DFT results

PET-OMAD-S (machine-learned potential) gives AgTlSe in Pnma a cell volume of 280.8 Å³ and a number of formula units Z of 4.
LDA gives BaLaCu2As2 in #164 a cell volume V of 131.1 Å³, a number of formula units Z of 1 and a volume per atom of 21.84 Å³.
r2SCAN+rVV10 predicts that Na2ZnGeO4 in #7 has a volume of the unit cell of 209.0 Å³ and a number of atoms in the cell of 16.
r2SCAN predicts that MgRhCuGa in #216 has a cell volume of 222.1 Å³, a number of formula units Z of 4 and a volume per atom of 13.88 Å³.